Computed values

K4Ag3F10 (I4/mmm) by DFT (r2SCAN) -> plasma energy 2.44 eV, rms band velocity at the Fermi level 4.05 ×10⁵ m/s, resistivity–mean free path product (ρλ) 34.3 ×10⁻¹⁶ Ω m², lowest free-carrier plasma energy 0.09 eV, ω_p,max 2.99 eV, ρλ along the most favorable axis 22.9 ×10⁻¹⁶ Ω m²
Zn2Sb (C2/m, #12) by DFT (r2SCAN) -> plasma energy 6.74 eV, rms band velocity at the Fermi level 10.4 ×10⁵ m/s, resistivity–mean free path product (ρλ) 12.2 ×10⁻¹⁶ Ω m², lowest free-carrier plasma energy 4.59 eV, ω_p,max 9.17 eV, ρλ along the most favorable axis 7.25 ×10⁻¹⁶ Ω m²
BaMg6Tl2 (P4/mmm, #123) by DFT (r2SCAN) -> plasma energy 5.08 eV, rms band velocity at the Fermi level 8.05 ×10⁵ m/s, resistivity–mean free path product (ρλ) 16.3 ×10⁻¹⁶ Ω m², lowest free-carrier plasma energy 5.06 eV, ω_p,max 5.12 eV, ρλ along the most favorable axis 15.8 ×10⁻¹⁶ Ω m²
Mo4Fe2N (Fd-3m, #227) by DFT (r2SCAN) -> plasma energy 3.04 eV, rms band velocity at the Fermi level 2.50 ×10⁵ m/s, resistivity–mean free path product (ρλ) 15.7 ×10⁻¹⁶ Ω m², current spin polarization 22 %
PdAu2Ga3 (Pmc21, #26) by DFT (r2SCAN) -> plasma energy 5.28 eV, rms band velocity at the Fermi level 9.16 ×10⁵ m/s, resistivity–mean free path product (ρλ) 17.4 ×10⁻¹⁶ Ω m², lowest free-carrier plasma energy 3.40 eV, ω_p,max 6.04 eV, ρλ along the most favorable axis 13.5 ×10⁻¹⁶ Ω m²
TmNi4B (P6/mmm, #191) by DFT (r2SCAN) -> plasma energy 3.72 eV, rms band velocity at the Fermi level 4.13 ×10⁵ m/s, resistivity–mean free path product (ρλ) 15.4 ×10⁻¹⁶ Ω m², lowest free-carrier plasma energy 2.89 eV, ω_p,max 4.99 eV, ρλ along the most favorable axis 9.01 ×10⁻¹⁶ Ω m²
CaMg4Ir (Pmma, #51) by DFT (r2SCAN) -> plasma energy 3.84 eV, rms band velocity at the Fermi level 5.03 ×10⁵ m/s, resistivity–mean free path product (ρλ) 18.7 ×10⁻¹⁶ Ω m², lowest free-carrier plasma energy 2.92 eV, ω_p,max 4.28 eV, ρλ along the most favorable axis 15.5 ×10⁻¹⁶ Ω m²
YZrRu2 (Fm-3m) by DFT (r2SCAN) -> plasma energy 5.99 eV, rms band velocity at the Fermi level 7.88 ×10⁵ m/s, resistivity–mean free path product (ρλ) 11.2 ×10⁻¹⁶ Ω m²
Ni2Rh2Ir (R-3m, #166) by DFT (r2SCAN) -> plasma energy 6.23 eV, rms band velocity at the Fermi level 3.94 ×10⁵ m/s, resistivity–mean free path product (ρλ) 5.65 ×10⁻¹⁶ Ω m², lowest free-carrier plasma energy 4.79 eV, ω_p,max 6.83 eV, ρλ along the most favorable axis 4.65 ×10⁻¹⁶ Ω m²
Nb3Mo3Si2 (R32) by DFT (r2SCAN) -> plasma energy 3.18 eV, rms band velocity at the Fermi level 4.11 ×10⁵ m/s, resistivity–mean free path product (ρλ) 20.7 ×10⁻¹⁶ Ω m², lowest free-carrier plasma energy 3.17 eV, ω_p,max 3.21 eV, ρλ along the most favorable axis 20.4 ×10⁻¹⁶ Ω m²
BaAu2Al3 (C2/m, #12) by DFT (r2SCAN) -> plasma energy 3.79 eV, rms band velocity at the Fermi level 5.61 ×10⁵ m/s, resistivity–mean free path product (ρλ) 20.9 ×10⁻¹⁶ Ω m², lowest free-carrier plasma energy 2.59 eV, ω_p,max 5.13 eV, ρλ along the most favorable axis 12.7 ×10⁻¹⁶ Ω m²
Y2Pt4ZnGe3 (P-4m2) by DFT (r2SCAN) -> plasma energy 4.46 eV, rms band velocity at the Fermi level 5.57 ×10⁵ m/s, resistivity–mean free path product (ρλ) 14.1 ×10⁻¹⁶ Ω m², lowest free-carrier plasma energy 3.22 eV, ω_p,max 4.96 eV, ρλ along the most favorable axis 11.2 ×10⁻¹⁶ Ω m²
Y5Bi (Cmmm) by DFT (r2SCAN) -> plasma energy 2.54 eV, rms band velocity at the Fermi level 3.02 ×10⁵ m/s, resistivity–mean free path product (ρλ) 24.4 ×10⁻¹⁶ Ω m², lowest free-carrier plasma energy 2.35 eV, ω_p,max 2.83 eV, ρλ along the most favorable axis 19.5 ×10⁻¹⁶ Ω m²
Ba2IrS (P21/m, #11) by r2SCAN+rVV10 -> plasma energy 1.70 eV, rms band velocity at the Fermi level 4.01 ×10⁵ m/s, resistivity–mean free path product (ρλ) 70.9 ×10⁻¹⁶ Ω m², lowest free-carrier plasma energy 0.47 eV, ω_p,max 2.75 eV, ρλ along the most favorable axis 28.5 ×10⁻¹⁶ Ω m²
Pt5Cu6Ag (Cmmm, #65) by DFT (r2SCAN) -> plasma energy 5.81 eV, rms band velocity at the Fermi level 6.04 ×10⁵ m/s, resistivity–mean free path product (ρλ) 9.76 ×10⁻¹⁶ Ω m², lowest free-carrier plasma energy 5.37 eV, ω_p,max 6.23 eV, ρλ along the most favorable axis 8.61 ×10⁻¹⁶ Ω m²
CrP2 (C2/m, #12) by DFT (r2SCAN) -> plasma energy 2.20 eV, rms band velocity at the Fermi level 3.40 ×10⁵ m/s, resistivity–mean free path product (ρλ) 36.6 ×10⁻¹⁶ Ω m², lowest free-carrier plasma energy 1.51 eV, ω_p,max 3.03 eV, ρλ along the most favorable axis 20.4 ×10⁻¹⁶ Ω m²